- tantalum(V) nitride [Cmcm]: r²SCAN unit cell volume 409.1 Å³, number of formula units Z 4
- Bi$_{4}$WO$_{8}$Te [P$\bar{4}$2m]: r²SCAN unit cell volume (Z = 1) 242.9 Å³